Calculations on rhombohedral La8SiAs3Te4 [R-3m] with r²SCAN+rVV10 yield a centre of gravity of the occupied As 4s states with respect to the Fermi energy of -10.52 eV, an As 4p orbital occupancy per atom of 3.8, a centre of gravity of the occupied As 4p states with respect to the Fermi energy of -2.53 eV, a Te 5s orbital occupancy per atom of 1.6, a centre of gravity of the occupied Te 5s states with respect to the Fermi energy of -11.86 eV and a Te 5p orbital occupancy per atom of 4.4.
With r²SCAN+rVV10, we obtain for K3Ce3SnSe8 [R-3m] a centre of gravity of the occupied Sn 5s states with respect to the Fermi energy of -7.26 eV, a Sn 5p orbital occupancy per atom of 1.9, a Se 4p orbital occupancy per atom of 4.7 and a centre of gravity of the occupied Se 4p states with respect to the Fermi energy of -2.33 eV.
With r²SCAN+rVV10, we obtain for trigonal ordered Sn0.5Ge0.5As0.5P0.5 [P3m1] a centre of gravity of the occupied P 3p states with respect to the Fermi energy of -4.01 eV.
Calculations on tetragonal CaSnAs [P4/nmm] with r²SCAN+rVV10 yield a centre of gravity of the occupied As 4p states with respect to the Fermi energy of -2.13 eV.
With r²SCAN, we obtain for tetragonal Y2GeS [I4_1/amd] a centre of gravity of the occupied S 3p states with respect to the Fermi energy of -4.33 eV.
Calculations on monoclinic CaIn2Bi3 [C2/c] with r²SCAN+rVV10 yield a centre of gravity of the occupied Bi 6p states with respect to the Fermi energy of -2.60 eV.
Calculations on tetragonal RbAmTe4 [P4/nbm] with r²SCAN+rVV10 yield a centre of gravity of the occupied Te 5s states with respect to the Fermi energy of -10.82 eV, a Te 5p orbital occupancy per atom of 4.3 and a centre of gravity of the occupied Te 5p states with respect to the Fermi energy of -2.37 eV.
With r²SCAN+rVV10, we obtain for monoclinic K2CrNpTe4 [P2/m] a centre of gravity of the occupied Np 5f states with respect to the Fermi energy of -0.97 eV, a Te 5s orbital occupancy per atom of 1.7, a centre of gravity of the occupied Te 5s states with respect to the Fermi energy of -10.98 eV, a Te 5p orbital occupancy per atom of 4.7 and a centre of gravity of the occupied Te 5p states with respect to the Fermi energy of -2.57 eV.
Calculations on La2Ni3AgAs4 [P-4m2] with r²SCAN yield a centre of gravity of the occupied Ag 4d states with respect to the Fermi energy of -5.67 eV, an As 4s orbital occupancy per atom of 1.6, a centre of gravity of the occupied As 4s states with respect to the Fermi energy of -11.64 eV, an As 4p orbital occupancy per atom of 3.7 and a centre of gravity of the occupied As 4p states with respect to the Fermi energy of -3.93 eV.
Calculations on monoclinic Na2CeCrSe4 [P2/m] with r²SCAN yield a centre of gravity of the occupied Se 4p states with respect to the Fermi energy of -2.89 eV.
Calculations on orthorhombic La3Cu2Te7 [Ama2] with r²SCAN+rVV10 yield a centre of gravity of the occupied Te 5s states with respect to the Fermi energy of -10.91 eV, a Te 5p orbital occupancy per atom of 4.4 and a centre of gravity of the occupied Te 5p states with respect to the Fermi energy of -2.50 eV.
Calculations on Bi3Sb2Te2 [C2/m] with r²SCAN+rVV10 yield a centre of gravity of the occupied Sb 5p states with respect to the Fermi energy of -3.03 eV, a Te 5s orbital occupancy per atom of 1.9, a centre of gravity of the occupied Te 5s states with respect to the Fermi energy of -11.39 eV, a Te 5p orbital occupancy per atom of 4.4 and a centre of gravity of the occupied Te 5p states with respect to the Fermi energy of -2.90 eV.
Calculations on orthorhombic UMoC2 [Pnma] with r²SCAN yield a centre of gravity of the occupied C 2p states with respect to the Fermi energy of -3.47 eV.
Calculations on La4ZrAs5 [I4] with r²SCAN+rVV10 yield a centre of gravity of the occupied As 4s states with respect to the Fermi energy of -10.45 eV, an As 4p orbital occupancy per atom of 3.8 and a centre of gravity of the occupied As 4p states with respect to the Fermi energy of -2.51 eV.
Calculations on K3PaTi2Te6 [C2/m] with r²SCAN+rVV10 yield a centre of gravity of the occupied Ti 3d states with respect to the Fermi energy of -1.60 eV, a Te 5s orbital occupancy per atom of 1.7, a centre of gravity of the occupied Te 5s states with respect to the Fermi energy of -11.39 eV, a Te 5p orbital occupancy per atom of 4.7 and a centre of gravity of the occupied Te 5p states with respect to the Fermi energy of -3.02 eV.
Calculations on tetragonal Y5CTe4 [I4] with r²SCAN+rVV10 yield a centre of gravity of the occupied Te 5p states with respect to the Fermi energy of -4.26 eV.